DFT results

We ran r2SCAN meta-GGA on YMoN3 (P21/m) and found that its volume of the unit cell is 153.5 Å³ and its number of formula units Z is 2.
We ran r2SCAN meta-GGA on SrHo2O4 (Pnma) and found that its volume of the unit cell is 402.6 Å³ and its number of atoms in the cell is 28.